Computed values

1. NbMoSe2Te2 in Cm, sheet, 1 layer: SevenNet-l3i5 (machine-learned potential) (remark: doubtful: it includes the strain energy of another functional's geometry) energy of formation -0.54 eV per atom